[r²SCAN] La2Rh2Zn in P4/mbm: volume of the conventional unit cell = 221.5 Å³, number of atoms in the cell = 10
[GGA-PBEsol] Ag2AlBSe4 in I-4: volume of the unit cell (16 atoms) = 340.6 Å³
[rSCAN] TaRhAl5 in P4/mmm: unit-cell volume = 112.0 Å³, number of atoms in the cell = 7
[PET-OMAD-S (machine-learned potential)] NbInO₄ in P2₁2₁2: unit cell volume = 145.5 Å³, number of formula units Z = 2
[vdW-DF] Li4Mg2SiGeO8 in Pm: cell volume = 181.0 Å³, number of formula units Z = 1
[r2SCAN-L] MgPd2In in Fm-3m: conventional cell volume = 269.8 Å³, number of atoms in the cell = 16
[HSE] Pb₂CaTe₃ in Immm: cell volume = 408.8 Å³, number of atoms in the cell = 12
[r²SCAN] AuAs in I4/mmm: unit cell volume = 162.3 Å³, number of atoms in the cell = 8